First-principles data

V6Ga2N in I4/mmm | DFT (r2SCAN) | N 2p orbital occupancy per atom: 4.1 | normalized first moment of the occupied N 2p projected density of states about E_F: -6.01 eV
Y2MnGe2 in C2/m | DFT (r2SCAN) | Y 4d orbital occupancy per atom: 2.1 | normalized first moment of the occupied Y 4d projected density of states about E_F: -2.25 eV | Mn 3d orbital occupancy per atom: 5.6 | normalized first moment of the occupied Mn 3d projected density of states about E_F: -3.16 eV | Ge 4s orbital occupancy per atom: 1.4 | normalized first moment of the occupied Ge 4s projected density of states about E_F: -8.99 eV